{"compound": "Li2ZnAl intermetallic", "space_group": "F-43m", "method": "r2SCAN+rVV10", "lowest principal plasma energy [eV]": 7.25, "flat-surface solar absorptance [%]": 29, "localized surface plasmon resonance quality factor −ε1/ε2 at 555 nm": 0.00, "R(555 nm) [%]": 14, "visible light transmission (VLT) at 10 nm film thickness [%]": 74, "555 nm reflectivity contrast between light polarizations [points]": 0}
{"compound": "NaBeSb", "space_group": "P63/mmc", "system": "temperature: 300, grain: 50", "method": "r²SCAN", "4ph scattering rate Γ_4ph normalised by the total rate for heat-carrying modes at 300 K (BTE with r2SCAN force constants) [%]": 26, "phonon MFP at 50% of cumulative κL at 300 K from the Boltzmann transport equation with r2SCAN [nm]": 33.9, "proportion of κ_lat remaining with grain-boundary scattering in 50 nm grains at 300 K (r²SCAN meta-GGA) [%]": 57}
{"compound": "inverse perovskite Sc3AlC", "system": "on the lattice of Sc3PbC", "method": "PBEsol", "DOS near EF (about ±0.2 eV) [states/eV per atom]": 0.224}
{"compound": "TaAg3 intermetallic", "space_group": "Pm-3m", "method": "MACE-MPA-0 (machine-learned potential)", "remark": "without LO-TO splitting", "highest Γ-point phonon frequency [cm-1]": 134}
{"compound": "hafnium tin sulfide (HfSn2S6)", "space_group": "C2/m", "system": "2D sheet, 1 layer", "method": "PBE+D3(BJ)", "cleaving energy [J/m²]": 0.33}
{"compound": "ScTaO3F2", "space_group": "Cc", "method": "HSE06", "calculated E_gap [eV]": 5.28}
{"compound": "NiAs-type nickel bismuthide", "space_group": "P6_3/mmc", "method": "PBE", "theoretical density [g/cm^3]": 11.18, "energy above the convex hull of competing phases [meV/atom]": 14, "atomisation energy per atom [eV/atom]": 3.66, "density of states at the Fermi level [per eV per atom]": 0.69}
{"compound": "potassium copper phosphide (K3Cu3P2)", "space_group": "R-3m", "method": "r2SCAN+rVV10", "total magnetic moment per atom [μB per atom]": 0.00}
{"compound": "GaSb–AlSb mixed crystal with 33% AlSb and Ge impurities at a density of 10^19.6 cm⁻³ (growth conditions: 700 °C, anion share 0.5)", "method": "VASP (PBEsol with hybrid band edges)", "log10 p (cm^-3)": 19.46, "log₁₀ of the solute saturation concentration in cm⁻³": 20.26, "solute supersaturation Δμ [eV]": -0.157}
{"compound": "cubic lanthanum dihydride", "system": "+3% biaxial strain in the (001) plane", "method": "PBE", "lowest optical-branch frequency at the BZ center (negative for an imaginary mode) [cm-1]": 757.5}
{"compound": "LiPdBe2 intermetallic", "space_group": "Fm-3m", "method": "r²SCAN", "total magnetic moment per atom [μB per atom]": 0.00}
{"compound": "ordered PbTe0.5Se0.5", "space_group": "P4/mmm", "method": "GFN1-xTB (tight binding)", "remark": "doubtful: the cell and its end members may not have kept one structure", "mixing energy relative to PbSe and PbTe in the Fm-3m structure [meV/atom]": 39.53}
{"compound": "calcium indium telluride (CaIn2Te4)", "space_group": "I422", "method": "r²SCAN", "ion-clamped dielectric constant": 9.11}
{"compound": "YNi12 intermetallic", "space_group": "I4/mmm", "system": "transition: Curie", "method": "PBE force theorem, mean field", "MFA Curie temperature from force-theorem Jij [K]": 253}
{"compound": "CuTeI", "space_group": "P4_1", "method": "r2SCAN+rVV10", "volume [Å³ per atom]": 30.3}
{"compound": "WMoCuAl5", "space_group": "P4/mmm", "method": "r²SCAN", "formation energy from the elements [eV/atom]": -0.24}